Q: What does r2SCAN give for ZnBe$_3$O$_4$ in I-42m, no. 121?
A: The total spin moment is 0.00 μB/formula unit.

Q: What does r2SCAN give for orthorhombic palladium monosilicide?
A: The net magnetic moment is 0.00 μB per formula unit.

Task: estimate the r2SCAN result for silver orthoarsenate (Ag$_3$AsO$_4$) in I-42m, no. 121.
Answer: total spin moment per formula unit 0.00 μB

Q: What does r²SCAN+U give for KMoF$_4$ in P-1, no. 2?
A: The total magnetic moment is 0.00 μB/formula unit.